Compound  Symmetry  Functional  ΔHf [eV atom⁻¹]
YLuP2O8  I-4m2  PBE  -2.95